SiCl2F3I in Cmce | PET-MAD-S 1.6+D3(BJ) (machine-learned potential) (remark: without LO-TO splitting) | highest zone-center phonon frequency: 1015 cm⁻¹
VTi2WC4 in Pmm2, No. 25 | PBEsol (remark: without LO-TO splitting) | highest zone-center phonon frequency: 720 cm⁻¹
Co2O3 in Ia-3, on the lattice of Mn2O3 | r2SCAN (remark: without LO-TO splitting) | highest zone-center phonon frequency: 553 cm⁻¹
AlZn2NO2 in Cmc21, No. 36 | r2SCAN (remark: without LO-TO splitting) | highest zone-center phonon frequency: 783 cm⁻¹
HgPtBa2N in P4/mmm, No. 123 | HSE06 (remark: without LO-TO splitting) | highest zone-center phonon frequency: 767 cm⁻¹
PN2Br5 in P1, No. 1 | PET-MAD-S 1.6+D3(BJ) (machine-learned potential) (remark: without LO-TO splitting) | highest zone-center phonon frequency: 2427 cm⁻¹
Cu2ZnZrSe4 in I-42m | MACE-MPA-0 (machine-learned potential) (remark: without LO-TO splitting) | highest zone-center phonon frequency: 239 cm⁻¹
AuAg2 in C2/m, -2.25% biaxial strain in the (001) plane, other dimensions held | r2SCAN (remark: without LO-TO splitting) | highest zone-center phonon frequency: 180 cm⁻¹
Al3Pd2Sc in P6/mmm, No. 191 | PBEsol (remark: without LO-TO splitting) | highest zone-center phonon frequency: 509 cm⁻¹
GeH3Cl in Cmc21, No. 36, under 4 GPa | rVV10 (remark: without LO-TO splitting) | highest zone-center phonon frequency: 2202 cm⁻¹
NaLiBeF4 in Pnma | r2SCAN (remark: without LO-TO splitting) | highest zone-center phonon frequency: 893 cm⁻¹
In5P4Sb in I-4m2 | GFN1-xTB (tight binding) (remark: without LO-TO splitting) | highest zone-center phonon frequency: 344 cm⁻¹